Calculated properties

[r²SCAN] lithium disulfide (P63/mmc): unit cell volume (8 atoms) = 130.1 Å³
[SevenNet-0 (machine-learned potential)] Ti3AgS3 (titanium silver sulfide) (P63/mmc): unit cell volume (Z = 2) = 266.4 Å³
[r²SCAN] MgAg2SnTeSe3 (Cm): unit cell volume (Z = 2) = 461.0 Å³
[r²SCAN] Sc3HfTaSnB8Sb (P3m1): unit cell volume = 187.2 Å³, number of atoms in the cell = 15